Crystal  Symmetry  Theory  Result
NbP  P-6m2  DFT-PBE  cell volume 32.24 Å³; number of formula units Z 1; volume per atom 16.12 Å³
HfAgGa  P6̄m2  SevenNet-0 (machine-learned potential)  unit cell volume (Z = 1) 54.80 Å³
LiVBO4  Cmcm  r2SCAN+U  cell volume (Z = 4) 232.1 Å³
LiTl₂YCl₆  Fm3̄m  hybrid DFT (HSE06)  cell volume (Z = 4) 1106 Å³
Ta₃Ge₂  P4/mbm  DFT (r2SCAN)  unit cell volume (Z = 2) 164.7 Å³
La6US12  R-3  r2SCAN+rVV10  conventional cell volume (hexagonal axes) 1556 Å³; number of formula units Z 3; volume per atom 27.29 Å³
CaN₆  Fddd  DFT (r2SCAN)  cell volume 736.4 Å³; number of atoms in the cell 56; volume per atom 13.15 Å³
Zr₆FeTeS  P6̄  LAK  unit-cell volume 184.7 Å³; number of formula units Z 1